{"compound": "Hf6NiTe2", "space_group": "P-62m, hexagonal", "system": "(11-20) surface, spin-restricted", "method": "r2SCAN", "surface energy [J/m²]": 1.53}
{"compound": "CoNiB", "space_group": "Ima2", "system": "(110) surface", "method": "r2SCAN", "surface energy [J/m²]": 2.56}
{"compound": "La5Hg2", "space_group": "C2/c, monoclinic", "system": "(310) surface", "method": "r2SCAN", "surface energy [J/m²]": 0.82}
{"compound": "Cu6Zn", "space_group": "R-3, rhombohedral", "system": "(10-11) surface, film 8.5 angstroms in thickness", "method": "vdW-DF3-opt2", "remark": "doubtful: it includes the strain energy of another functional's geometry", "surface energy [J/m²]": 1.92}
{"compound": "ScTa4B6", "space_group": "Cmmm, orthorhombic", "system": "(010) surface, terminated by B over Ta, Ta, B and B", "method": "r2SCAN", "surface energy [J/m²]": 3.29}
{"compound": "Cs6CdIn6Sn6", "space_group": "R-3", "system": "(11-20) surface", "method": "r2SCAN", "remark": "may be polar", "surface energy [J/m²]": 0.23}
{"compound": "Cu2CdSnTe3S", "space_group": "Cm", "system": "(010) surface", "method": "r2SCAN+rVV10", "surface energy [J/m²]": 0.58}
{"compound": "SnVO4", "space_group": "Cmmm", "system": "(010) surface", "method": "r2SCAN", "surface energy [J/m²]": 0.90}
{"compound": "CuZn2Al3O8", "space_group": "R-3m", "system": "(11-23) surface", "method": "r2SCAN", "surface energy [J/m²]": 1.77}
{"compound": "Ba(NH3)(BH4)2", "space_group": "Pnma, orthorhombic", "system": "(001) surface, terminated by H over 2 H", "method": "r2SCAN", "surface energy [J/m²]": 0.19}
{"compound": "VCoSi", "space_group": "Pnma, orthorhombic", "system": "(101) surface, terminated by VSi over V", "method": "r2SCAN", "surface energy [J/m²]": 2.67}
{"compound": "Rh2GeSb", "space_group": "Pmc2_1, orthorhombic", "system": "(100) surface", "method": "r2SCAN", "surface energy [J/m²]": 1.49}
{"compound": "Nb5MoBiSb", "space_group": "Pmm2", "system": "(101) surface", "method": "r2SCAN", "surface energy [J/m²]": 1.99}
{"compound": "nickel orthovanadate", "space_group": "Cmce, orthorhombic", "system": "(111) surface", "method": "r2SCAN", "surface energy [J/m²]": 1.15}
{"compound": "Nb7Bi", "space_group": "Pm-3, cubic", "system": "(210) surface", "method": "r2SCAN", "surface energy [J/m²]": 2.17}
{"compound": "B2 ScAg", "space_group": "Pm-3m", "system": "(111) surface", "method": "r2SCAN", "surface energy [J/m²]": 1.36}
{"compound": "PbAl6P6Se2S24", "space_group": "P1, triclinic", "system": "(001) surface", "method": "r2SCAN+rVV10", "surface energy [J/m²]": 0.14}
{"compound": "La3FeGa3Ge2", "space_group": "P-62m", "system": "(10-10) surface, 18.5 Å film", "method": "HSE03", "remark": "doubtful: it includes the strain energy of another functional's geometry", "surface energy [J/m²]": 0.89}
{"compound": "Ba7Sr4Ca", "space_group": "C2/m, monoclinic", "system": "(310) surface, terminated by Ba7Sr4Ca over Ba7Sr4Ca", "method": "r2SCAN", "surface energy [J/m²]": 0.35}
{"compound": "Mg2ZnS2Se", "space_group": "Cmc2_1, orthorhombic", "system": "(110) surface, film 18.0 angstroms in thickness", "method": "PET-MAD-S 1.6 (machine-learned potential)", "surface energy [J/m²]": 0.50}
{"compound": "La6Ni6P17", "space_group": "I-43m, cubic", "system": "(211) surface, spin-restricted", "method": "r2SCAN", "surface energy [J/m²]": 1.22}
{"compound": "KAgMgSnO4", "space_group": "P2_1/c, monoclinic", "system": "(100) surface", "method": "r2SCAN", "surface energy [J/m²]": 0.81}
{"compound": "InGaGeTe", "space_group": "Pmma", "system": "(001) surface", "method": "r2SCAN+rVV10", "surface energy [J/m²]": 0.64}
{"compound": "Pd2AuCu3", "space_group": "P4/mmm, tetragonal", "system": "(110) surface, film 6.4 angstroms in thickness", "method": "SOGGA", "remark": "doubtful: it includes the strain energy of another functional's geometry", "surface energy [J/m²]": 1.69}
{"compound": "Pd2SeS3", "space_group": "P2_1, monoclinic", "system": "(100) surface, film 5.8 angstroms in thickness", "method": "rev-vdW-DF2", "surface energy [J/m²]": 0.55}
{"compound": "Gd3Zn11", "space_group": "Immm, orthorhombic", "system": "(100) surface, terminated by Gd3Zn11 over Gd3Zn11", "method": "r2SCAN", "surface energy [J/m²]": 1.24}
{"compound": "PdAg5Sn2", "space_group": "P3m1, trigonal", "system": "(11-20) surface, film 4.6 angstroms in thickness", "method": "PBEsol", "surface energy [J/m²]": 0.83}
{"compound": "Y5Ta2O12", "space_group": "C2/m", "system": "(100) surface, ending in Y over Y and 2 O", "method": "r2SCAN", "surface energy [J/m²]": 1.63}
{"compound": "Ba3Hf2S7", "space_group": "I4/mmm, tetragonal", "system": "(101) surface, terminated by half a layer of Ba over S", "method": "r2SCAN+rVV10", "surface energy [J/m²]": 0.67}
{"compound": "Ba2CdBi2", "space_group": "Cmc2_1, orthorhombic", "system": "(100) surface, film 10.0 angstroms in thickness", "method": "HSEsol", "remark": "doubtful: it includes the strain energy of another functional's geometry", "surface energy [J/m²]": 0.63}
{"compound": "GaAl4N5", "space_group": "I-4", "system": "(100) surface, 13.9 Å film", "method": "HSE06", "surface energy [J/m²]": 4.32}
{"compound": "SrCdBi2", "space_group": "I4/mmm, tetragonal", "system": "(102) surface", "method": "r2SCAN+rVV10", "surface energy [J/m²]": 0.64}